First-principles data

Calculations on CaZnIn (I4/mmm) with rMS-RPBEl yield a heat of formation of -0.29 eV per atom.

Calculations on ZrGeTe (P4/nmm, tetragonal) with r²SCAN yield a heat of formation of -0.89 eV per atom.

Calculations on PbThTe₃ (Fddd, orthorhombic) with HSE06 yield a heat of formation of -1.03 eV per atom.

With r²SCAN, we obtain for BaCaSi (P4/nmm) a heat of formation of -0.54 eV per atom.

Calculations on BaCuMgF₇ (P2₁/c, monoclinic) with r²SCAN yield a heat of formation of -3.12 eV per atom.

Experimentally, K2SiO3 (orthorhombic) has a formation enthalpy of -1542 kJ/mol. Calculations on K₂SiO₃ (P2₁/c, monoclinic) with LDA yield a heat of formation of -2.62 eV per atom.

With LDA, we obtain for BaSrPt₂O₆ (Amm2, orthorhombic) (remark: doubtful: it includes the strain energy of another functional's geometry) a heat of formation of -1.94 eV per atom.

Calculations on GaAl₁₁ (P6/mmm, hexagonal) with r²SCAN yield a heat of formation of 0.12 eV per atom.

Calculations on Ga₂InAsS₃ (Cm, monoclinic) with LDA yield a heat of formation of -0.60 eV per atom.

Calculations on Y₃Mg₃CuGa₂ (P6̄2m, hexagonal) with r²SCAN yield a heat of formation of -0.48 eV per atom.

Calculations on InGa3N4 (I-42m) with HSE06 yield a heat of formation of -0.36 eV per atom.

With r²SCAN, we obtain for VNiGe (P2₁/m, monoclinic) a heat of formation of -0.38 eV per atom.

Calculations on KAg2PS4 (I-42m) with r²SCAN+D4 yield a heat of formation of -0.59 eV per atom.

Calculations on Ba₂AuInO₄ (P4/mmm, tetragonal) with r²SCAN yield a heat of formation of -2.07 eV per atom.

With r²SCAN, we obtain for Fe₇Rh (Im3̄m, cubic) a heat of formation of -0.07 eV per atom.

With MS-B86bl, we obtain for Au₂In₂SnSb (R3m, rhombohedral) a heat of formation of -0.20 eV per atom.

With r²SCAN, we obtain for LiAgGa₂Se₄ (I4̄, tetragonal) a heat of formation of -0.80 eV per atom.

Calculations on RhPt2Au (P4mm) with r²SCAN yield a heat of formation of 0.05 eV per atom.

With r²SCAN, we obtain for CaZn₃S₄ (Pmn2₁, orthorhombic) a heat of formation of -1.31 eV per atom.

With r²SCAN, we obtain for Ba₂Pd₅Sb (I4mm, tetragonal) a heat of formation of -0.63 eV per atom.

Calculations on NaTaWN₄ (P4/nmm, tetragonal) with r²SCAN yield a heat of formation of -0.62 eV per atom.

Calculations on Dy₁₆O₂₃(O₂) (P1, triclinic) with r²SCAN yield a heat of formation of -3.80 eV per atom.

Calculations on YMg4Au (P-62m) with r²SCAN yield a heat of formation of -0.36 eV per atom.

With r²SCAN, we obtain for Cd2OSe (Cmc21) a heat of formation of -0.90 eV per atom.

Calculations on HgZnSe2 (Pmc21) with MACE-MPA-0 (machine-learned potential) yield a heat of formation of -0.46 eV per atom.

Calculations on Hf5Ru4Co (P4/mmm) with HSE06 (remark: doubtful: it includes the strain energy of another functional's geometry) yield a heat of formation of -0.82 eV per atom.

Calculations on Sn₂SiSe₄ (P2₁/c, monoclinic) with r²SCAN+rVV10 yield a heat of formation of -0.49 eV per atom.

Calculations on RbCeBe₂Cl₈ (R3̄, rhombohedral) with r²SCAN+U yield a heat of formation of -2.08 eV per atom.

Calculations on Ag2TeCl6 (R-3) (R-3 order with 33% unlike pairs) with LDA (remark: doubtful: it includes the strain energy of another functional's geometry) yield a heat of formation of -0.78 eV per atom.

With PBEsol, we obtain for Pb₂Cd₅SeTe₆ (R3m, rhombohedral) a heat of formation of -0.31 eV per atom.

Calculations on Na4In3AlSe8 (R-3m) with r²SCAN yield a heat of formation of -1.04 eV per atom.

With r²SCAN, we obtain for ScIr4Ge2 (P42/mnm) a heat of formation of -0.47 eV per atom.